Within r2SCAN, tetragonal LaPbO$_{2}$Br (I4mm, No. 107) is found to have a cell volume V (10 atoms) of 223.4 Å³. In5NP3As (Cm) was studied in r²SCAN+D3(BJ), where its cell volume V equals 470.7 Å³ and its number of formula units Z equals 2. monoclinic Sc$_{3}$InSe (P2$_{1}$/m, No. 11) was studied in r2SCAN, where its cell volume V equals 221.8 Å³ and its number of atoms in the cell equals 10. tetragonal Ti$_{3}$RuAl$_{2}$ (P4/mmm, No. 123) was studied in PBEsol, where its cell volume V (6 atoms) equals 92.46 Å³. orthorhombic InB$_{7}$P$_{8}$ (Pmm2, No. 25) was studied in r²SCAN+D3(BJ), where its cell volume V equals 274.4 Å³ and its number of atoms in the cell equals 16. Within LDA, Hg6SSe3Te2 (P3m1) is found to have a cell volume V of 353.1 Å³ and a number of atoms in the cell of 12. Within BEEF-vdW, olivine-type Cd$_{2}$GeO$_{4}$ (Pnma, No. 62) is found to have a cell volume V (28 atoms) of 407.1 Å³. WNb (R3) was studied in r2SCAN, where its cell volume V (hexagonal axes, 24 atoms) equals 412.9 Å³ and its volume per atom equals 17.21 Å³. tetragonal V$_{4}$Zn$_{5}$ (I4/mmm, No. 139) was studied in r2SCAN, where its cell volume V (Z = 2) equals 247.7 Å³. tetragonal CaZnBiF (P4/nmm, No. 129) was studied in optB88-vdW, where its cell volume V equals 167.7 Å³ and its number of formula units Z equals 2. cubic GaTaO$_{4}$ (F-43m, No. 216) was studied in TM, where its cell volume V equals 609.3 Å³ and its number of atoms in the cell equals 24. cubic InN was studied in SCAN, where its cell volume V equals 124.4 Å³, its number of formula units Z equals 4 and its volume per atom equals 15.56 Å³. Within PBE, tetragonal Sm$_{2}$Mn$_{2}$Pb (P4/mbm, No. 127) is found to have a cell volume V of 237.9 Å³ and a number of atoms in the cell of 10. Within r2SCAN, tetragonal Pb$_{4}$CGe$_{3}$ (P-4m2, No. 115) is found to have a cell volume V (8 atoms) of 226.8 Å³. Within PBEsol, PdInSn (R3m) is found to have a cell volume V (hexagonal axes) of 187.8 Å³, a number of formula units Z of 3 and a volume per atom of 20.86 Å³. tetragonal HfSb$_{2}$ (P4/nmm, No. 129) was studied in r2SCAN, where its cell volume V (6 atoms) equals 145.3 Å³ and its volume per atom equals 24.22 Å³. Within r2SCAN, La5Ge3N9 (Aea2) is found to have a cell volume V (Z = 8) of 2094 Å³. tetragonal Sc$_{2}$IrPd (P4/mmm, No. 123) was studied in PBEsol, where its cell volume V equals 67.18 Å³, its number of atoms in the cell equals 4 and its volume per atom equals 16.79 Å³. Y2RuCo3 (R-3m) was studied in PBEsol, where its cell volume V (hexagonal axes, 18 atoms) equals 273.0 Å³. Within r²SCANh, rhombohedral BaBiO$_{3}$ is found to have a cell volume V (hexagonal axes, 30 atoms) of 492.6 Å³. Hg4TeSe3 (Pm) was studied in HSE06+D3(BJ), where its cell volume V equals 220.8 Å³, its number of formula units Z equals 1 and its volume per atom equals 27.60 Å³. Within MACE-MPA-0 (machine-learned potential), LaRu4P12 (Im-3) is found to have a cell volume V of 533.3 Å³ and a number of atoms in the cell of 34. Within r²SCAN+rVV10, tetragonal LiBO$_{2}$ (I-42m, No. 121) is found to have a cell volume V of 419.2 Å³ and a number of atoms in the cell of 32. Au2In2SnSb (P-4m2) was studied in MACE-MPA-0 (machine-learned potential), where its cell volume V equals 155.0 Å³ and its number of atoms in the cell equals 6.